When Pt2Cu3Au2 (C2/m) is calculated with r2SCAN meta-GGA (remark: metallic, and in good metals electrons carry most of the heat), the Pugh's ratio B/G is 4.15, the longitudinal wave velocity is 3.89 km/s, the shear wave velocity is 1.66 km/s, the mean acoustic wave velocity is 1.88 km/s, the Debye temperature θD is 229 K and the minimum lattice contribution to the thermal conductivity is 0.68 W/(m K).
When LiGaTe2 (P3m1) is calculated with HSE06 hybrid DFT, the calculated E_gap is 0.00 eV. Experiment gives LiGaTe2 (chalcopyrite, I-42d) a band gap of 2.31 eV.